In2Ni9Tb (P4/mbm, #127) / r2SCAN meta-GGA (remark: 4f moments left out) / magnetic moment 0.00 μB per formula unit
Ba<sub>3</sub>Pt<sub>2</sub>AuAs<sub>3</sub> (P-62m) / r2SCAN meta-GGA / magnetic moment 0.00 μB per formula unit
Sr3MgGeP4 (P-42m) / r2SCAN meta-GGA / magnetic moment 0.00 μB per formula unit
Ti<sub>2</sub>Co<sub>3</sub>Sn (P-3m1) / r2SCAN meta-GGA / magnetic moment 3.0 μB per formula unit
TiCoCu2 (Pmmm) / DFT-LDA / magnetic moment 0.23 μB per formula unit
RaMn<sub>2</sub>ThO<sub>6</sub> (P4/mmm) / r2SCAN meta-GGA / magnetic moment 8.0 μB per formula unit
TlTa2S4 (Pmc21) / r2SCAN meta-GGA / magnetic moment 0.00 μB per formula unit
GdLuHg<sub>2</sub> (P4/mmm) / r2SCAN meta-GGA / magnetic moment 0.00 μB per formula unit
SrCd<sub>2</sub>O<sub>3</sub> (Immm) / HSE06 hybrid DFT / magnetic moment 0.00 μB per formula unit
PdSi<sub>9</sub> (P-3m1) / r2SCAN meta-GGA / magnetic moment 0.00 μB per formula unit
YBiTe (P4/nmm) / DFT (PBEsol) / magnetic moment 0.00 μB per formula unit
Hf<sub>9</sub>Mo<sub>4</sub>B (P6<sub>3</sub>/mmc) / r2SCAN meta-GGA / magnetic moment 0.00 μB per formula unit
TlBi(PO<sub>4</sub>)<sub>2</sub> (C2/m) / r²SCAN+rVV10 / magnetic moment 0.00 μB per formula unit
VPd<sub>4</sub>Au<sub>3</sub> (Fmmm) / vdW-DF2 / magnetic moment 0.00 μB per formula unit
Ba<sub>6</sub>O<sub>5</sub> (P4/mmm) / r²SCAN+rVV10 / magnetic moment 0.00 μB per formula unit
Bi<sub>2</sub>Mn<sub>2</sub>Te<sub>5</sub> (P-3m1) / r2SCAN meta-GGA / magnetic moment 0.00 μB per formula unit
MgRhIn<sub>2</sub> (Fm-3m) / r2SCAN meta-GGA / magnetic moment 0.00 μB per formula unit
TlSbO<sub>3</sub> (P-31c) / r²SCAN+rVV10 / magnetic moment 0.00 μB per formula unit
hafnium pentatelluride (Cmcm) / vdW-DF3-opt2 / magnetic moment 0.00 μB per formula unit
Y<sub>2</sub>ZrO<sub>5</sub> (P2<sub>1</sub>/c) / PBE0 / magnetic moment 0.00 μB per formula unit
NbTcO<sub>6</sub> (P-42<sub>1</sub>m) / r²SCAN+rVV10 / magnetic moment 0.00 μB per formula unit
Sr<sub>2</sub>ZnInSn<sub>2</sub> (P6<sub>3</sub>/mmc) / r2SCAN meta-GGA / magnetic moment 0.00 μB per formula unit
holmium arsenide (Fm-3m) / r2SCAN meta-GGA (remark: 4f moments left out) / magnetic moment 0.00 μB per formula unit
KCdScTe<sub>3</sub> (Cmcm) / r2SCAN meta-GGA / magnetic moment 0.00 μB per formula unit
LiCuIn2S4 (I-4) / r2SCAN meta-GGA / magnetic moment 0.00 μB per formula unit
MnAu<sub>6</sub>Zn (C2/m) / r2SCAN meta-GGA (remark: other calculations of this phase find no net moment) / magnetic moment 4.34 μB per formula unit
PtSbTe (P2<sub>1</sub>3) / r²SCAN+rVV10 / magnetic moment 0.00 μB per formula unit
Co<sub>8</sub>Sn (I4/mmm) / r2SCAN meta-GGA / magnetic moment 14.19 μB per formula unit
CsCo<sub>4</sub>As<sub>12</sub> (Im-3) / r2SCAN meta-GGA / magnetic moment 1.00 μB per formula unit
CdGeO3 (C222) / r2SCAN meta-GGA / magnetic moment 0.00 μB per formula unit
MnFe<sub>3</sub>Co (I4mm) / DFT (PBEsol) (remark: another spin order may be lower) / magnetic moment 10.27 μB per formula unit
Y<sub>2</sub>Zn<sub>2</sub>Te (P-6m2) / r2SCAN meta-GGA / magnetic moment 0.00 μB per formula unit